{"compound": "tetragonal Zr4NiCu", "space_group": "I422, #97", "method": "DFT (r2SCAN)", "volume of the unit cell [Å³]": 223.6, "number of formula units Z": 2}